DFT results

| Crystal | Space group | Functional | Remark | Result |
|---|---|---|---|---|
| O₅Ti₃ | C2/m | r2SCAN+U | - | total spin moment 0.00 μB per formula unit |
| EuPb3 | P4/mmm | PBEsol | - | magnetic moment 0.00 μB per formula unit |
| H₄Mg₃O | Cmcm | r2SCAN+rVV10 | - | total magnetic moment per formula unit 0.00 μB |
| B₄Sc | P4/mbm | r²SCAN | - | magnetic moment 0.00 μB/formula unit |
| MnPt2Al | P4/mmm | PBEsol | not the ground state | magnetic moment 4.26 μB/formula unit |
| V2AlAs3 | P21 | r2SCAN+rVV10 | - | net magnetic moment per formula unit 0.00 μB |
| Cl₄CsFeLi | P1̄ | r2SCAN+U+rVV10 | - | net magnetic moment per formula unit 0.00 μB |
| CsPRu | P4/nmm | r2SCAN+rVV10 | - | total magnetic moment per formula unit 0.1 μB |
| HfO₂S₂Zr | R3̄m | r2SCAN+rVV10 | - | total spin moment 0.00 μB per formula unit |
| K3AgAu2Sb2 | C2/m | r²SCAN | - | net moment 0.00 μB/formula unit |
| Fe₃O₆Te | R3 | r²SCAN | another spin order may be lower | net magnetic moment per formula unit 4.15 μB |
| LuO₃V | Imma | PBEsol | another spin order may be lower | net moment 2.0 μB per formula unit |
| Ta2VRu3 | Pmma | r²SCAN | - | magnetic moment per formula unit 0.10 μB |
| C15 LuFe2 | Fd-3m | RPBE | - | total magnetic moment 3.3 μB/formula unit |
| KS₃Tl | Cmc2₁ | r2SCAN+rVV10 | - | net magnetic moment per formula unit 0.00 μB |
| Pb2SnF6 | Aem2 | r²SCAN | - | magnetic moment 0.00 μB per formula unit |